{"formula": "Ti2CoRh", "sg": "Fm-3m", "xc": "r2SCAN", "reflectance at 450 nm [%]": 53, "reflectance at 550 nm [%]": 49, "reflectance at 633 nm [%]": 49, "reflectance at 650 nm [%]": 48}
{"formula": "Pt-Au-Sn compound PtAuSn₄", "sg": "P4/mmm", "xc": "r2SCAN", "reflectance at 450 nm [%]": 55, "reflectance at 550 nm [%]": 68, "reflectance at 633 nm [%]": 72, "reflectance at 650 nm [%]": 72}